First-principles data

crystal & symmetry & theory & remark & result \\
\hline
La$_{3}$Pd$_{4}$Si$_{4}$ & #71 & r2SCAN & - & magnetic moment per formula unit 0.00 μB \\
MgHf$_{2}$H$_{6}$ & #166 & r2SCAN & - & magnetic moment per formula unit 0.00 μB \\
Hf$_{2}$ON$_{2}$ & #1 & r²SCAN+rVV10 & - & total magnetization per formula unit 0.00 μB \\
CeAgSi & #186 & r2SCAN & - & total magnetic moment 1.03 μB/formula unit \\
LiSnS$_{2}$ & #166 & r²SCAN+rVV10 & - & total magnetization per formula unit 0.00 μB \\
Pd$_{3}$Ge & #140 & r2SCAN & - & net moment 0.00 μB/formula unit \\
RbLiHPO$_{3}$ & #5 & r²SCAN+rVV10 & - & magnetic moment per formula unit 0.00 μB \\
Na$_{2}$Ca$_{2}$N & #164 & optB86b-vdW & - & magnetic moment 0.00 μB/formula unit \\
LiMn$_{2}$AgAs$_{2}$ & #129 & r2SCAN & - & net magnetic moment 0.00 μB per formula unit \\
Mn$_{2}$NbGa & #63 & r2SCAN & - & total magnetic moment 0.00 μB per formula unit \\
CdVO$_{3}$ & #63 & HSE06 & other calculations of this phase find no net moment & total magnetization per formula unit 1.0 μB \\
W$_{2}$TeS$_{3}$ & #156 & r2SCAN & - & magnetic moment per formula unit 0.00 μB \\
EuAuSi & #44 & r2SCAN & - & total spin moment 7.1 μB per formula unit \\
FeTi4(PO4)6 & P-1 & r²SCAN+U & - & magnetic moment 4.00 μB per formula unit \\
Ac$_{2}$NiCoO$_{6}$ & #148 & PBE+U & - & magnetic moment 3.0 μB per formula unit \\
HfTi$_{5}$Al$_{3}$ & #193 & r2SCAN & - & net magnetic moment 0.00 μB per formula unit \\
ThMn$_{2}$P$_{2}$ & #139 & r2SCAN & - & total magnetic moment per formula unit 0.00 μB \\
K$_{4}$PbGe$_{3}$ & #117 & r2SCAN & - & total magnetic moment 0.00 μB per formula unit \\
ThNBr & P4/nmm & HSE06+D3 & - & magnetic moment 0.00 μB/formula unit \\
TiNbO$_{4}$ & #8 & r2SCAN & - & total magnetic moment 0.00 μB per formula unit \\
CaCuCl$_{4}$ & #140 & r2SCAN & another spin order may be lower & net moment per formula unit 1.00 μB \\
HgAuF$_{4}$ & #2 & r2SCAN & - & total spin moment 0.00 μB per formula unit \\
BCNF$_{4}$ & #62 & HSE06+D3 & - & magnetic moment 0.00 μB per formula unit \\
BaWTeO$_{5}$F$_{2}$ & #14 & r2SCAN & - & total spin moment per formula unit 0.00 μB \\
Au2Ta12N11 & R-3m & r2SCAN & - & total spin moment 0.00 μB per formula unit \\
rutile CrO2 & P42/mnm & WC & - & net magnetic moment 2.00 μB per formula unit \\
Eu$_{3}$PBi & #187 & WC & another spin order may be lower & total magnetic moment 20.99 μB/formula unit \\
Re$_{2}$S$_{3}$Se & #156 & rVV10 & - & total spin moment 0.31 μB per formula unit \\
CaCoNiSb$_{2}$ & #119 & r2SCAN & another spin order may be lower & net moment per formula unit 1.50 μB \\
Rb$_{3}$PbNp$_{2}$O$_{9}$ & #164 & r2SCAN & - & net moment per formula unit 0.00 μB \\
ScGaO$_{3}$ & #62 & r2SCAN & - & total magnetic moment 0.00 μB/formula unit \\
Y$_{7}$Au$_{3}$ & #186 & r2SCAN & - & net magnetic moment 2.11 μB per formula unit \\